## BiGa2As (space group P-4m2, No. 115)
DFT (PBEsol) results
unit cell volume (4 atoms): 107.9 Å³
volume per atom: 26.97 Å³

## TaSr3LiO6 (space group R-3c, No. 167)
HSE06 hybrid DFT results
unit cell volume (hexagonal axes, 66 atoms): 931.3 Å³

## PbAl7Ga7ZnAs16 (space group C2, No. 5)
HSE06 hybrid DFT results
unit cell volume: 1497 Å³
number of formula units Z: 2

## Co6WMoTi8 (space group I4/mmm, No. 139)
r2SCAN meta-GGA results
remark: doubtful: a missing or small moment may come from starting with too little spin, or none
unit cell volume: 437.6 Å³
number of atoms in the cell: 32

## Sr2CuO2Br2 (space group I4/mmm)
HSEsol results
unit cell volume: 273.1 Å³
number of atoms in the cell: 14

## NbTaO5 (space group Pm, No. 6)
DFT (PBE) results
unit cell volume (7 atoms): 98.99 Å³

## Ni2BaSi (space group Pmmn, No. 59)
r2SCAN meta-GGA results
unit cell volume: 158.2 Å³
number of formula units Z: 2

## NiNdSb2 (space group P4/nmm, No. 129)
r2SCAN meta-GGA results
unit cell volume: 188.8 Å³
number of atoms in the cell: 8

## VFeLa2O6 (space group C2/m, No. 12)
r2SCAN+U results
unit cell volume: 244.2 Å³
number of atoms in the cell: 20

## NaB3S5 (space group P1, No. 1)
r2SCAN meta-GGA results
unit cell volume: 174.0 Å³
number of formula units Z: 1

## K2CsSb (space group Fm-3m, No. 225)
WC results
unit cell volume (16 atoms): 626.2 Å³

## K2SiAs2 (space group Ibam)
PBEsol+D3(BJ) results
unit cell volume: 546.1 Å³
number of formula units Z: 4